Q: What does PET-OMat-S (machine-learned potential) give for Pd3Ni5Si8 (space group Cm)?
A: The unit-cell volume is 424.0 Å³ and the number of formula units Z is 2.

Q: What does r2SCAN+rVV10 give for La2Co2GeSi (space group P4mm, tetragonal)?
A: The unit cell volume is 120.1 Å³ and the number of formula units Z is 1.

Task: estimate the r2SCAN+SOC result for CsAuF6 (space group R-3m, rhombohedral).
Answer: conventional cell volume (hexagonal axes) 445.5 Å³ and number of atoms in the cell 24

Q: What does r2SCAN+rVV10 give for AgRhF6 (space group P42/mcm, tetragonal)?
A: The cell volume V (Z = 2) is 206.7 Å³.

Task: estimate the DFT-PBE result for ZrTi3O8 (space group P2, monoclinic).
Answer: unit cell volume 132.7 Å³, number of formula units Z 1 and volume per atom 11.06 Å³

Q: What does DFT-PBEsol give for Zr2N (space group P42/mnm, tetragonal)?
A: The unit cell volume (Z = 2) is 94.32 Å³ and the volume per atom is 15.72 Å³.

Q: What does DFT-PBEsol give for PtSi2 (space group Pnnm, orthorhombic)?
A: The unit cell volume (Z = 2) is 94.56 Å³ and the volume per atom is 15.76 Å³.

Q: What does r2SCAN+rVV10 give for PbCuI3 (space group R3m, rhombohedral)?
A: The unit cell volume (hexagonal axes, Z = 3) is 533.7 Å³.

Task: estimate the DFT-r2SCAN result for FeCo6 (space group R-3m, rhombohedral).
Answer: unit-cell volume (hexagonal axes) 232.9 Å³ and number of formula units Z 3

Task: estimate the HISS result for HfZrCrMo3 (space group R3m, rhombohedral).
Answer: cell volume (hexagonal axes, Z = 3) 307.5 Å³ and volume per atom 17.08 Å³

Q: What does DFT (LDA) give for Ca3Zn (space group P-6m2, hexagonal)?
A: The cell volume is 128.7 Å³ and the number of formula units Z is 1.

Q: What does DFT-r2SCAN give for Ge4Se3S (space group Pmn21)?
A: The unit-cell volume is 369.3 Å³ and the number of formula units Z is 2.